Computed values

| compound | space group | theory | result |
|---|---|---|---|
| lanthanum copper oxytelluride | P4/nmm | revPBE | formation energy from the elements -1.82 eV atom⁻¹ |
| ScHf5Fe4 | P4/mmm | r2SCAN with spin–orbit coupling | spin magnetization 0.23 T |
| ScCu2Ge2 | I4/mmm | r²SCAN | scandium electric field gradient (Vzz) 0.93 ×10²¹ V/m²; quadrupole asymmetry parameter for scandium 0.00; magnitude of the Sc quadrupole coupling constant 4.95 MHz; frequency of the uppermost Sc NQR line 1.06 MHz; copper electric field gradient (Vzz) -0.30 ×10²¹ V/m²; quadrupole asymmetry parameter for copper 0.00 |
| Zr₂TcTl | P4/mmm | r²SCAN | electronic density of states N(EF) with SO coupling 0.32 per eV per atom |